Computed values

Task: estimate the HSE06+D3 result for Cd2TeS (P-4m2).
Answer: volume 28.7 Å³ per atom